First-principles data

formula, symmetry, case, functional, remark, result
YNi3ZnAl, P2/m, -, DFT-r2SCAN, "metallic, and in good metals electrons carry most of the heat", electronic thermal conductivity by Wiedemann Franz at 300 K 53 W/(m K); bulk over shear modulus 2.07; longitudinal sound speed 5.69 km/s; transverse sound speed 3.09 km/s; mean sound speed 3.44 km/s; Debye temperature 420 K; minimum lattice thermal conductivity 1.1 W/(m K)
Pd2B, Pnnm, at a temperature of 300 K, DFT-r2SCAN, "metallic, and in good metals electrons carry most of the heat; the lattice part leaves out scattering by electrons, so may be too high", electronic thermal conductivity by Wiedemann Franz at 300 K 65 W/(m K); lattice thermal conductivity 4.5 W/(m K); isotopically pure lattice thermal conductivity 4.6 W/(m K); lattice thermal conductivity in 100 nm grains 3.6 W/(m K); lattice thermal diffusivity 1.6 mm²/s; isochoric heat capacity 2.76 MJ/(m³ K); heat capacity weighted anharmonic linewidth percent of frequency 2.9
ZrIrGa5, P4/mmm, -, DFT-r2SCAN, "metallic, and in good metals electrons carry most of the heat", electronic thermal conductivity by Wiedemann Franz at 300 K 25 W/(m K); bulk over shear modulus 2.47; longitudinal sound speed 4.65 km/s; transverse sound speed 2.38 km/s; mean sound speed 2.67 km/s; Debye temperature 309 K; minimum lattice thermal conductivity 0.79 W/(m K)
ScAl3, P63/mmc, -, DFT-r2SCAN, "metallic, and in good metals electrons carry most of the heat", electronic thermal conductivity by Wiedemann Franz at 300 K 44 W/(m K); bulk over shear modulus 1.67; longitudinal sound speed 7.24 km/s; transverse sound speed 4.18 km/s; mean sound speed 4.64 km/s; Debye temperature 535 K; minimum lattice thermal conductivity 1.3 W/(m K)
HfZr2B6, P6/mmm, -, DFT-r2SCAN, "metallic, and in good metals electrons carry most of the heat", electronic thermal conductivity by Wiedemann Franz at 300 K 140 W/(m K); bulk over shear modulus 1.02; longitudinal sound speed 8.59 km/s; transverse sound speed 5.60 km/s; mean sound speed 6.14 km/s; Debye temperature 844 K; minimum lattice thermal conductivity 2.3 W/(m K)
HfNi6Al, P4/mmm, -, DFT-r2SCAN, "metallic, and in good metals electrons carry most of the heat", electronic thermal conductivity by Wiedemann Franz at 300 K 40 W/(m K); bulk over shear modulus 2.13; longitudinal sound speed 5.77 km/s; transverse sound speed 3.10 km/s; mean sound speed 3.46 km/s; Debye temperature 453 K; minimum lattice thermal conductivity 1.3 W/(m K)
Nb2W5, R-3m, -, DFT-r2SCAN, "metallic, and in good metals electrons carry most of the heat", electronic thermal conductivity by Wiedemann Franz at 300 K 160 W/(m K); bulk over shear modulus 2.30; longitudinal sound speed 5.21 km/s; transverse sound speed 2.73 km/s; mean sound speed 3.06 km/s; Debye temperature 358 K; minimum lattice thermal conductivity 0.92 W/(m K)
PtTe2, P-3m1, at 300 K, r2SCAN+rVV10, "metallic, and in good metals electrons carry most of the heat; the lattice part leaves out scattering by electrons, so may be too high", electronic thermal conductivity by Wiedemann Franz at 300 K (r2SCAN) 22 W/(m K); lattice thermal conductivity 13 W/(m K); isotopically pure lattice thermal conductivity 14 W/(m K); lattice thermal conductivity in 100 nm grains 8.4 W/(m K); lattice thermal diffusivity 8.2 mm²/s; isochoric heat capacity 1.61 MJ/(m³ K); heat capacity weighted anharmonic linewidth percent of frequency 0.46
Tb2Ni2Al, Immm, -, DFT-r2SCAN, "metallic, and in good metals electrons carry most of the heat", electronic thermal conductivity by Wiedemann Franz at 300 K 25 W/(m K); bulk over shear modulus 2.60; longitudinal sound speed 4.21 km/s; transverse sound speed 2.12 km/s; mean sound speed 2.38 km/s; Debye temperature 267 K; minimum lattice thermal conductivity 0.67 W/(m K)
Hf3GaC2, P63/mmc, -, DFT-r2SCAN, "metallic, and in good metals electrons carry most of the heat", electronic thermal conductivity by Wiedemann Franz at 300 K 35 W/(m K); bulk over shear modulus 1.31; longitudinal sound speed 5.43 km/s; transverse sound speed 3.34 km/s; mean sound speed 3.69 km/s; Debye temperature 445 K; minimum lattice thermal conductivity 1.1 W/(m K)
BaAu2, P6/mmm, -, DFT-r2SCAN, "metallic, and in good metals electrons carry most of the heat", electronic thermal conductivity by Wiedemann Franz at 300 K 39 W/(m K); bulk over shear modulus 2.81; longitudinal sound speed 2.70 km/s; transverse sound speed 1.33 km/s; mean sound speed 1.49 km/s; Debye temperature 145 K; minimum lattice thermal conductivity 0.32 W/(m K)
CaNi2P2, I4/mmm, -, DFT-r2SCAN, "metallic, and in good metals electrons carry most of the heat", electronic thermal conductivity by Wiedemann Franz at 300 K 52 W/(m K); bulk over shear modulus 1.54; longitudinal sound speed 6.73 km/s; transverse sound speed 3.97 km/s; mean sound speed 4.40 km/s; Debye temperature 543 K; minimum lattice thermal conductivity 1.4 W/(m K)
HfIr5Al4, P4/mmm, -, DFT-r2SCAN, "metallic, and in good metals electrons carry most of the heat", electronic thermal conductivity by Wiedemann Franz at 300 K (PBEsol) 130 W/(m K); bulk over shear modulus 1.90; longitudinal sound speed 5.36 km/s; transverse sound speed 2.98 km/s; mean sound speed 3.32 km/s; Debye temperature 409 K; minimum lattice thermal conductivity 1.1 W/(m K)
ordered ZrCuGe0.5Si0.5P, P-4m2, -, DFT-r2SCAN, "metallic, and in good metals electrons carry most of the heat", electronic thermal conductivity by Wiedemann Franz at 300 K 45 W/(m K); bulk over shear modulus 1.52; longitudinal sound speed 6.48 km/s; transverse sound speed 3.83 km/s; mean sound speed 4.25 km/s; Debye temperature 508 K; minimum lattice thermal conductivity 1.3 W/(m K)
Sr10Si10O, Immm, -, DFT-r2SCAN, "metallic, and in good metals electrons carry most of the heat", electronic thermal conductivity by Wiedemann Franz at 300 K 1.9 W/(m K); bulk over shear modulus 1.37; longitudinal sound speed 5.25 km/s; transverse sound speed 3.19 km/s; mean sound speed 3.52 km/s; Debye temperature 352 K; minimum lattice thermal conductivity 0.73 W/(m K)
SrHfP2, R-3m, -, Boltzmann equation in r2SCAN, "without scattering by electrons; metallic, and in good metals electrons carry most of the heat; the lattice part leaves out scattering by electrons, so may be too high", electronic thermal conductivity by Wiedemann Franz at 300 K (PBEsol) 23.00 W/(m K); ratio of the best direction's lattice thermal conductivity to the worst's at 300 K by the Boltzmann equation in r2SCAN 1.41; lattice thermal conductivity in its worst direction at 300 K by the Boltzmann equation in r2SCAN 6.01 W/(m K); mean lattice thermal conductivity in r2SCAN at 300 K 7.6 W/(m K)
ordered Ta0.5Nb2.5Sn, P-4m2, -, DFT-r2SCAN, "metallic, and in good metals electrons carry most of the heat", electronic thermal conductivity by Wiedemann Franz at 300 K 4.9 W/(m K); bulk over shear modulus 3.98; longitudinal sound speed 4.88 km/s; transverse sound speed 2.12 km/s; mean sound speed 2.39 km/s; Debye temperature 268 K; minimum lattice thermal conductivity 0.72 W/(m K)